Calculated properties

[r²SCAN] La2NS (R-3m): average partial charge on lanthanum by Bader partitioning = 1.66 e, average partial charge on nitrogen by Bader partitioning = -1.87 e, average partial charge on sulfur by Bader partitioning = -1.44 e
[CHGNet 0.3.0+D3(BJ) (machine-learned potential)] C5H10CdN4O4S2 (P2_12_12_1): lowest optical phonon frequency at Γ (imaginary shown as negative) = 21.21 cm⁻¹
[r2SCAN+U] Ba2MnPtO6 (P-3m1): size of the spin moment per manganese atom with spin-orbit interaction included = 2.59 μ_B
[r²SCAN] Na2MgHfO4 (P2/m): splitting of the top two valence bands = 0.02 eV
[HSE06+SOC] Bi2O5S (P1), p-type carriers: largest ratio of power factor to scattering time at 300 K = 5.3 ×10¹⁰ W/(m K² s), largest ratio of power factor to scattering time at 600 K = 15 ×10¹⁰ W/(m K² s), largest ratio of power factor to scattering time at 900 K = 26 ×10¹⁰ W/(m K² s)
[r2SCAN+rVV10] MgCeCl6 (C2/m): effective hole mass m_h parallel to [10−1] = 1.4 m_0, effective hole mass m_h parallel to [101] = 3.1 m_0, hole effective mass along b = 7.1 m_0
[r²SCAN] Mo8W3V (Immm): ΔE_f = 0.0 eV per atom
[r²SCAN] MgBaAsF (P4/nmm), at 300 kelvin: median speed of the phonons responsible for heat conduction along the hardest heat-flow direction = 2.1 km/s, median heat-carrier lifetime in the least thermally conductive direction = 48 ps